r2SCAN+rVV10 gives tetragonal ZnBeTe₂ in I4̄2d a cell volume V (Z = 4) of 401.1 Å³ and a volume per atom of 25.07 Å³. HSE06 hybrid DFT predicts that Ta12RhAuSb2 in Pmm2 has a cell volume V of 285.0 Å³ and a number of atoms in the cell of 16.